[DFT-PBEsol] Ta3CrMo2Co3Pt3 [P-1]: ΔE_mix vs. Pmmm TaMoCoPt and Pmmm TaCrCoPt = 6.153 meV/atom, polycrystalline Poisson's ratio ν (Hill average) = 0.282, polycrystalline longitudinal sound velocity = 5.372 km/s, isotropic aggregate VS = 2.958 km/s, θD from the mean sound velocity = 407.6 K